First-principles data

TiFeSb (P6<sub>3</sub>mc) was studied in LDA, where its density of states within about 0.2 eV of the Fermi level equals 0.991 states/eV per atom, its spin polarisation near the Fermi level equals -28.62 %, its largest spin moment on one atom equals 0.737 μB, its magnetocrystalline anisotropy (positive for an easy axis) equals -0.012 meV/atom, its magnetocrystalline anisotropy per volume (positive for an easy axis) equals -0.123 MJ/m³ and its orbital moment of the most magnetic element equals 0.037 μB. BeCd<sub>2</sub>Hg<sub>2</sub>Se<sub>5</sub> (I-4m2) was studied in r²SCAN, where its density equals 6.458 g/cm³, its mean distance to the nearest neighbour equals 2.556 Å, its lattice constant a equals 4.152 Å, its lattice constant c equals 30.72 Å and its mean distance from the Be site to its 4 nearest neighbours equals 2.351 Å. Within r²SCAN, NbFeCoGa (F-43m) is found to have a shear modulus of 100 GPa, a Young's modulus of 252 GPa, a Poisson ratio of 0.26, a density of 8.73 g/cm³, a hydrostatic bulk modulus of 176 GPa and a universal anisotropy index of 0.28. Zn3SeTe2 (I-4m2) was studied in Stillinger-Weber (force field), where its lowest optical phonon at the zone centre (negative if imaginary) equals 74.02 cm⁻¹. Ca<sub>2</sub>Bi<sub>2</sub>O<sub>2</sub>Se<sub>3</sub> (C2/m) was studied in HSE06 + spin-orbit coupling, where its undoped Seebeck coefficient (best conducting, 600 K) equals 372 μV/K, its undoped Seebeck coefficient (best conducting, 900 K) equals 282 μV/K, its undoped Seebeck coefficient (second, 600 K) equals -221 μV/K, its undoped Seebeck coefficient (second, 900 K) equals -84 μV/K, its undoped Seebeck coefficient (third, 600 K) equals 675 μV/K and its undoped Seebeck coefficient (third, 900 K) equals 508 μV/K. Within HSE, Pb<sub>4</sub>Ir<sub>2</sub>Pt<sub>2</sub>C<sub>3</sub>N (Fmmm) is found to have a formation energy of 0.7 eV per atom. TaV<sub>2</sub>B (Cmcm) was studied in r²SCAN, where its field gradient Vzz (Ta) equals 17.3 ×10²¹ V/m², its field gradient's asymmetry (Ta) equals 0.21, its quadrupole coupling size (Ta) equals 1328 MHz, its highest NQR line (Ta) equals 283 MHz, its field gradient Vzz (V) equals -2.54 ×10²¹ V/m² and its field gradient's asymmetry (V) equals 0.92. Within r²SCAN, CaEu4F10 (Immm) is found to have a field gradient Vzz (Ca) of -0.61 ×10²¹ V/m², a field gradient's asymmetry (Ca) of 0.23, a quadrupole coupling size (Ca) of 0.602 MHz and a highest NQR line (Ca) of 0.128 MHz.